MnNbBr6 [Pnnm] by r2SCAN+U+rVV10 => density 4.43 g/cm^3
Cd1 O6 Sb2 [P-31m] by r2SCAN+rVV10 => density 6.57 g/cm^3, decomposition energy (negative if stable) 6 meV atom⁻¹, cohesive energy 4.27 eV/atom
geikielite (MgTiO3) [R-3] by r2SCAN => density 3.90 g/cm^3, cohesive energy 6.22 eV/atom; vs observed: density 3.85 g/cm³
Eu3 F4 S2 [I4/mmm] by r2SCAN => density 6.43 g/cm^3, cohesive energy 5.18 eV/atom
Ca2 Mg1 N2 [I4/mmm] by r2SCAN => density 2.60 g/cm^3, decomposition energy (negative if stable) 172 meV atom⁻¹, cohesive energy 3.89 eV/atom
Li3Mn2In3O8 [P3m1] by r2SCAN+U => density 5.46 g/cm^3, decomposition energy (negative if stable) 27 meV atom⁻¹
B2 Fe3 Re1 [P6/mmm] by PBE => density 10.80 g/cm^3, decomposition energy (negative if stable) 244 meV atom⁻¹, cohesive energy 5.90 eV/atom, Fermi-level density of states 0.70 per eV per atom
Ba1 Ce1 N2 [P4/nmm] by BEEF-vdW => density 5.91 g/cm^3
BaAl2TeI6 [P1] by r2SCAN+rVV10 => density 4.28 g/cm^3, decomposition energy (negative if stable) 27 meV atom⁻¹, cohesive energy 3.20 eV/atom
CoTeI [Pmmn] by r2SCAN+rVV10 => density 6.61 g/cm^3, decomposition energy (negative if stable) 73 meV atom⁻¹, cohesive energy 3.13 eV/atom, Fermi-level density of states 0.28 per eV per atom
kyawthuite (BiSbO4) by r2SCAN => density 8.32 g/cm^3, decomposition energy (negative if stable) -73 meV atom⁻¹, cohesive energy 4.21 eV/atom
H12 Mg3 Ni2 [P-4m2] by r2SCAN => density 2.66 g/cm^3, decomposition energy (negative if stable) 77 meV atom⁻¹, cohesive energy 2.61 eV/atom, Fermi-level density of states 0.20 per eV per atom
B1 C7 Cs1 [P-6m2] by r2SCAN => density 2.84 g/cm^3, cohesive energy 6.83 eV/atom
Li1 Pd3 Sn2 [P6/mmm] by r2SCAN => density 7.90 g/cm^3, decomposition energy (negative if stable) 100 meV atom⁻¹, cohesive energy 3.90 eV/atom, Fermi-level density of states 0.45 per eV per atom
Os1 Sc1 Si1 [Pnma] by r2SCAN => density 9.08 g/cm^3, decomposition energy (negative if stable) 55 meV atom⁻¹, cohesive energy 6.43 eV/atom, Fermi-level density of states 0.84 per eV per atom
La2 Ni2 Y1 [R-3], ISPIN = 1 by r2SCAN => density 6.50 g/cm^3, cohesive energy 4.50 eV/atom, Fermi-level density of states 0.81 per eV per atom
L21 Ni2ZrIn by PBE => density 8.50 g/cm^3, decomposition energy (negative if stable) -7 meV atom⁻¹, cohesive energy 4.93 eV/atom, Fermi-level density of states 0.86 per eV per atom
Al2 Ir1 Si1 [P6_3/mmc] by r2SCAN => density 7.66 g/cm^3, cohesive energy 5.24 eV/atom, Fermi-level density of states 0.31 per eV per atom
Ba2 O8 Si2 Zr1 [P4bm] by PBEsol => density 4.66 g/cm^3
Fe1 Na2 O6 Ru1 [R3] by r2SCAN => density 4.30 g/cm^3, decomposition energy (negative if stable) 2 meV atom⁻¹, cohesive energy 4.47 eV/atom
Ni1 O3 Sr1 [R-3m] by r2SCAN => density 5.69 g/cm^3, decomposition energy (negative if stable) 101 meV atom⁻¹, cohesive energy 4.85 eV/atom
Co2 Sb1 Ti1 [Fm-3m] by r2SCAN => density 8.55 g/cm^3, decomposition energy (negative if stable) 220 meV atom⁻¹, cohesive energy 4.44 eV/atom, Fermi-level density of states 0.26 per eV per atom
C1 Hf5 Lu2 Zr2 [P-3m1] by r2SCAN => density 10.91 g/cm^3, cohesive energy 6.08 eV/atom, Fermi-level density of states 1.18 per eV per atom
tetragonal LiYO2 by r2SCAN+rVV10 => density 4.21 g/cm^3, decomposition energy (negative if stable) 34 meV atom⁻¹, cohesive energy 6.10 eV/atom; vs observed: LiYO2 (phase not stated): density 4.12 g/cm³